Simulation summary

1. FeMn6Ge2 (P4_2/mnm, no. 136): DFT (r2SCAN) total magnetic moment 0.00 μB per formula unit
2. CrBr2Cl (P1, no. 1): hybrid DFT (HSE06) (remark: another spin order may be lower) total magnetic moment 3.0 μB per formula unit
3. D03 NdMg3: hybrid DFT (HSE06) (remark: doubtful: the run may have ended in a false, metastable or unconverged electronic or spin state; other calculations of this phase find no net moment) total spin moment per formula unit 3.95 μB
4. CrHf3N4 (P4/mmm, no. 123): hybrid DFT (HSE06) (remark: another spin order may be lower) total spin moment 3.18 μB per formula unit
5. AlZn2F7 (I4/mmm, no. 139): DFT (r2SCAN) net moment 0.00 μB/formula unit
6. Au7Fe (Fm-3m, no. 225): DFT-PBEsol (remark: other calculations of this phase find no net moment) magnetic moment 3.19 μB/formula unit
7. perovskite URbO3: LDA+U (remark: other calculations of this phase find no net moment) total magnetic moment 1.0 μB per formula unit
8. BeNb2 (I4/mcm, no. 140): DFT (r2SCAN) net moment 0.00 μB/formula unit
9. TaLiCs2O4 (Cmc2_1, no. 36): hybrid DFT (HSE06) magnetic moment per formula unit 0.00 μB
10. TiMn2 (P63/mmc): DFT-PBE (remark: doubtful) total magnetic moment 0.00 μB per formula unit
11. HgBH4 (P42/mnm): r2SCAN+rVV10 net magnetic moment 0.00 μB/formula unit
12. Cu3Mn2VO6 (Cm): DFT (r2SCAN) total magnetic moment per formula unit 0.00 μB
13. WHfV2S8 (Pmm2, no. 25): DFT (r2SCAN) (remark: another spin order may be lower) net magnetic moment 1.73 μB per formula unit
14. Pt18Co6BP3 (P4/mmm, no. 123): DFT (r2SCAN) net magnetisation per formula unit 17.11 μ_B
15. NiCoCd3O6 (R-3c, no. 167): DFT (r2SCAN) (remark: another spin order may be lower) total magnetic moment 1.0 μB per formula unit
16. In4AsTe3 (I4/mmm, no. 139): r2SCAN+rVV10 total magnetic moment 0.00 μB per formula unit
17. Mn3Ti2Y (P4/mmm, no. 123): DFT (LDA) (remark: another spin order may be lower) total spin moment 3.23 μB/formula unit
18. Nd4As5Te3 (Pm, no. 6): r2SCAN+rVV10 (remark: 4f moments left out) total magnetic moment 0.00 μB/formula unit
19. Be2Co2U (I4/mmm, no. 139): DFT-PBE net magnetic moment 1.51 μB per formula unit
20. YHSe (P-6m2, no. 187): r2SCAN+rVV10 magnetic moment 0.00 μB per formula unit
21. FeCu2SiSe4 (I-42m, no. 121): DFT (r2SCAN) total spin moment 0.00 μB/formula unit
22. Sc2CuRbSe4 (Cmcm, no. 63): r2SCAN+rVV10 magnetic moment per formula unit 0.00 μB
23. PbCoAg2 (Fm-3m, no. 225): r2SCAN+rVV10 (remark: not the ground state) magnetic moment 1.97 μB per formula unit
24. rodolicoite (FePO4): revTPSS (remark: not the ground state) net moment per formula unit 5.00 μB
25. Ti5Si2Sb (I4/mcm, no. 140): DFT-PBEsol net moment per formula unit 0.00 μB
26. Ni4ZrSi2 (P4_2/mnm, no. 136): DFT (r2SCAN) magnetic moment per formula unit 0.00 μB
27. NiSO4 (Cmcm): BLYP (remark: in its own antiferromagnetic order) magnetic moment 0.00 μB per formula unit
28. CsK4Br5 (Immm): r2SCAN+rVV10 total magnetic moment per formula unit 0.00 μB
29. Al4ThC4 (I4/m, no. 87): DFT (r2SCAN) total spin moment per formula unit 0.00 μB
30. FeAg2GeSe4 (I-42m, no. 121): DFT (r2SCAN) total spin moment 0.00 μB/formula unit
31. cubic CoO (Fm-3m, no. 225): r2SCAN+U net magnetic moment 0.00 μB/formula unit
32. CdPd6V (P4/mmm, no. 123): DFT (r2SCAN) magnetic moment 0.00 μB/formula unit